## Cl6 Ni2 Pd1 (P3̄m1)
HSE06 results
unit cell volume (9 atoms): 217.0 Å³
volume per atom: 24.11 Å³

## Cd2In2O5 (R3m)
PBEsol results
cell volume (hexagonal axes, 27 atoms): 397.3 Å³

## Se2 V1 (R3̄m)
PBE+D3(BJ) results
cell volume V (hexagonal axes): 172.9 Å³
number of atoms in the cell: 9
volume per atom: 19.21 Å³

## hexagonal WO₃ (P6/mmm)
r2SCAN results
cell volume V (12 atoms): 179.2 Å³